DFT results

formula & symmetry & functional & unit cell volume [Å³] & number of atoms in the cell & volume per atom [Å³] \\
\hline
Ge2Sn3S6Se4 & P3m1 & vdW-DF2 & 388.0 & 15 & 25.86 \\